* Na4CoAuO5 (Cmcm): r²SCAN+U bulk over shear modulus 2.34, longitudinal sound speed 4.69 km/s, transverse sound speed 2.44 km/s, mean sound speed 2.73 km/s, Debye temperature 347 K, minimum lattice thermal conductivity 0.97 W/(m K)
* orthorhombic LaMg₂Ru (Cmcm): r²SCAN (remark: metallic, and in good metals electrons carry most of the heat) bulk over shear modulus 2.21, longitudinal sound speed 3.90 km/s, transverse sound speed 2.07 km/s, mean sound speed 2.31 km/s, Debye temperature 241 K, minimum lattice thermal conductivity 0.55 W/(m K)